{"formula": "P63/mmc Nb2AlC(0001) on Pnma MoO3(100)", "xc": "r²SCAN+rVV10 with HSE06 band edges", "remark": "this method failed a lab check: a barrier's change between two metals on one substrate", "electron barrier height [eV]": 0.212, "hole barrier height [eV]": 2.99}
{"formula": "Ni₆ZnGa₅", "sg": "Cmmm", "xc": "r²SCAN", "3d-projected electron count per Ni site in the occupied bands": 8.9, "occupied Ni 3d band center relative to the Fermi level [eV]": -2.13, "3d-projected electron count per Zn site in the occupied bands": 9.9, "occupied Zn 3d band center relative to the Fermi level [eV]": -7.69, "4s-projected electron count per Ga site in the occupied bands": 1.1, "occupied Ga 4s band center relative to the Fermi level [eV]": -7.82}
{"formula": "SrNi2Sn", "sg": "Pmma", "xc": "r²SCAN", "plasma frequency [eV]": 3.43, "√⟨v_F²⟩ [×10⁵ m/s]": 3.39, "ρλ [×10⁻¹⁶ Ω m²]": 15.6, "lowest free-carrier plasma energy [eV]": 3.23, "highest plasma frequency ωp in any direction [eV]": 3.57, "ρλ product along the best axis [×10⁻¹⁶ Ω m²]": 13.8}
{"formula": "Cs₅AgSb₂", "sg": "R3̄m", "xc": "r²SCAN+rVV10", "effective mass of conduction electrons within the a–b plane [m₀]": 0.66, "effective mass of electrons along the crystallographic c axis [m₀]": 0.41}
{"formula": "C9H9NO3S", "sg": "P-1", "xc": "r²SCAN+rVV10", "avg. Bader vol. (C) [Å3]": 9.6, "avg. Bader vol. (H) [Å3]": 6.1, "avg. Bader vol. (O) [Å3]": 18.3, "avg. Bader vol. (N) [Å3]": 11.3, "avg. Bader vol. (S) [Å3]": 5.6}
{"formula": "K3HgNi2F9", "sg": "P-3m1", "xc": "r²SCAN+U", "shortest Ni–F bond length [Å]": 1.98, "shortest Hg–F bond length [Å]": 2.26, "shortest K–F bond length [Å]": 2.87}
{"formula": "C₆H₁₀NNaO₉S", "sg": "P1̄", "xc": "r²SCAN+rVV10 shifted to the HSE06 gap", "energy at which direct absorption first reaches 1 per micrometre [eV]": 3.38, "calculated absorption onset relative to the band gap [eV]": 0.03, "energy at which direct absorption first reaches 10 per micrometre [eV]": 3.42, "direct optical absorption coefficient α at λ = 589 nm [per μm]": 0.00, "ideal solar cell efficiency η (thickness L = 0.5 μm, direct absorption) [%]": 1.5}
{"formula": "NiInTeO₆", "sg": "P4₂nm", "case": "at 300 kelvin", "xc": "r²SCAN+U", "κ_lat [W/(m K)]": 8.5, "lattice thermal conductivity κ_pure of isotopically pure material [W/(m K)]": 8.5, "κL at 100 nm grain size [W/(m K)]": 6.2, "thermal diffusivity due to phonons [mm²/s]": 3.1, "constant-volume heat capacity [MJ/(m³ K)]": 2.74, "anharmonic linewidth/frequency (heat-capacity-weighted, %)": 1.3}